First-principles data

crystal & symmetry & theory & result \\
\hline
Sn$_{4}$Zr$_{3}$HfO$_{12}$ & Pc, No. 7 & r2SCAN & cell volume V 598.0 Å³; number of formula units Z 2; volume per atom 14.95 Å³ \\
GeSi$_{2}$C$_{2}$Sn & I-4m2, No. 119 & PET-OMat-S (machine-learned potential) & volume of the unit cell (12 atoms) 188.1 Å³ \\
Be$_{4}$ZnSe$_{5}$ & I-4, No. 82 & r2SCAN & conventional cell volume 363.8 Å³; number of atoms in the cell 20 \\
Co$_{2}$Pd$_{3}$CrO$_{6}$ & C2/m, No. 12 & SevenNet-0 (machine-learned potential) & unit cell volume 288.2 Å³; number of formula units Z 2 \\
OsKOBr$_{4}$ & C2/m, No. 12 & r²SCAN+D3(BJ) & volume of the conventional unit cell 358.0 Å³; number of formula units Z 2 \\
AuBi2Sb & R-3m & r2SCAN & volume of the unit cell (hexagonal axes, Z = 3) 341.9 Å³ \\
HfSbH & P-6m2 & r2SCAN & volume of the unit cell 47.88 Å³; number of formula units Z 1; volume per atom 15.96 Å³ \\
4H-SiC & - & Vashishta (force field) & unit cell volume (8 atoms) 82.36 Å³ \\
Er6Ge2SiS14 & P3 & r2SCAN & unit-cell volume (23 atoms) 477.5 Å³ \\
CoCa$_{2}$Te$_{3}$O$_{9}$ & P-1, No. 2 & PBE+U & unit cell volume (30 atoms) 487.5 Å³; volume per atom 16.25 Å³ \\
La$_{4}$Tc$_{3}$O$_{14}$H$_{4}$ & C2, No. 5 & r²SCAN+rVV10 & volume of the unit cell 596.0 Å³; number of formula units Z 2; volume per atom 11.92 Å³ \\
MnWV$_{2}$Ta$_{2}$ & P4mm, No. 99 & r2SCAN & volume of the unit cell (6 atoms) 88.71 Å³ \\
InZnZr$_{4}$C$_{2}$ & P-6m2, No. 187 & r2SCAN & unit cell volume (Z = 1) 142.0 Å³ \\
Zr$_{2}$SrBaO$_{6}$ & P-6m2, No. 187 & r²SCAN+rVV10 & unit cell volume (30 atoms) 450.3 Å³ \\
In$_{3}$Fe & P4$_{2}$/mnm, No. 136 & PET-OMat-S (machine-learned potential) & conventional cell volume 339.8 Å³; number of formula units Z 4; volume per atom 21.23 Å³ \\
Ti$_{2}$VNbSi$_{4}$ & Pmmm, No. 47 & PET-MAD-S 1.6 (machine-learned potential) & volume of the unit cell (8 atoms) 114.7 Å³ \\